Q: What does r2SCAN+rVV10 give for CoPd₂Se₆ in C2/m?
A: The absorption of a small sphere in water (400 to 700 nm) is 14 μm²/μm³ and the absorption of a small sphere in water (700 to 1350 nm) is 4.5 μm²/μm³.